Calculations on Mn5Ga2Si (I4/mmm) with DFT-r2SCAN yield a near-Fermi-level density of states (DOS, window half-width ≈ 0.4 eV) of 0.639 states/eV per atom and a largest local magnetic moment (spin contribution) of 3.693 Bohr magnetons.
With rVV10, we obtain for Ge<sub>2</sub>Se (#11) a near-Fermi-level density of states (DOS, window half-width ≈ 0.4 eV) of 0.124 states/eV per atom and a highest Γ-point phonon frequency of the simulation cell of 275.8 cm⁻¹.
With TM, we obtain for a neutral missing In atom (6-fold site) in MgSnIn<sub>4</sub>Se<sub>8</sub> (#160) (28-atom supercell) a near-Fermi-level density of states (DOS, window half-width ≈ 0.4 eV) of 0.145 states/eV per atom.
With DFT-PBEsol, we obtain for an As substitutional on O in cubic rhenium trioxide (substituted fraction x = 1/24) a near-Fermi-level density of states (DOS, window half-width ≈ 0.4 eV) of 0.264 states/eV per atom.
With SCAN, we obtain for WRuB<sub>4</sub> (#187) a near-Fermi-level density of states (DOS, window half-width ≈ 0.4 eV) of 0.290 states/eV per atom.
Calculations on a Zr substitutional on Hf (3-fold site) in Hf<sub>8</sub>CN<sub>4</sub> (#166) (substituted fraction x = 1/32) with DFT-r2SCAN yield a near-Fermi-level density of states (DOS, window half-width ≈ 0.4 eV) of 0.418 states/eV per atom.
With HISS, we obtain for neutral Mg on the Sn site in Mg<sub>2</sub>Au<sub>4</sub>Sn (#12) (42-atom supercell) a near-Fermi-level density of states (DOS, window half-width ≈ 0.4 eV) of 0.247 states/eV per atom.
Calculations on a neutral B interstitial in Ca<sub>3</sub>Mg<sub>2</sub>Ag (#12) (36-atom supercell) with SG4 yield a near-Fermi-level density of states (DOS, window half-width ≈ 0.4 eV) of 0.733 states/eV per atom.
Calculations on HfTi4NbN6 (P3m1) with vdW-DF3-opt2 yield a near-Fermi-level density of states (DOS, window half-width ≈ 0.4 eV) of 0.420 states/eV per atom.
Calculations on inverse perovskite Ti<sub>3</sub>AlN with DFT-HSE06 yield a near-Fermi-level density of states (DOS, window half-width ≈ 0.4 eV) of 0.662 states/eV per atom and a highest Γ-point phonon frequency of the simulation cell of 647.2 cm⁻¹.
Calculations on NbMoTi<sub>2</sub>O<sub>8</sub> (#21) (-4.5% (001) biaxial strain) with DFT-PBEsol (remark: doubtful: the average over energy may be far from the value at the Fermi level itself, and can even change the other way) yield a near-Fermi-level density of states (DOS, window half-width ≈ 0.4 eV) of 0.436 states/eV per atom.
With vdW-DF3-opt1, we obtain for Mg<sub>5</sub>Rh<sub>6</sub>Cu (#12) a near-Fermi-level density of states (DOS, window half-width ≈ 0.4 eV) of 0.909 states/eV per atom.
Calculations on GaGeSb (#164) with DFT-r2SCAN yield a near-Fermi-level density of states (DOS, window half-width ≈ 0.4 eV) of 0.067 states/eV per atom.
Calculations on BaLuP<sub>2</sub>O<sub>8</sub> (#164) (pressure: 2 GPa) with DFT-r2SCAN yield a near-Fermi-level density of states (DOS, window half-width ≈ 0.4 eV) of 0.766 states/eV per atom.
Calculations on Mg<sub>3</sub>RuPd<sub>2</sub>Ge<sub>3</sub> (#189) with DFT-r2SCAN yield a near-Fermi-level density of states (DOS, window half-width ≈ 0.4 eV) of 0.414 states/eV per atom.
When CrPt3 (Pm-3m) is measured, the ordered moment is 2.22 μB (for Cr, 300 K, ordered alloy). With BEEF-vdW, we obtain for L12 CrPt<sub>3</sub> (#221) a near-Fermi-level density of states (DOS, window half-width ≈ 0.4 eV) of 1.146 states/eV per atom, a DOS spin polarization near E<sub>F</sub> of 56.63 % and a largest local magnetic moment (spin contribution) of 2.775 Bohr magnetons.